Compound; Symmetry; Method; Result
monoclinic Bi5CuS8; C2; r2SCAN; S 3p-band center vs. VBM (occupied states) -3.18 eV
rhombohedral HgSiF6; R-3; vdW-DF2; softest optical mode frequency at q = 0 (negative if unstable) 106.4 cm^-1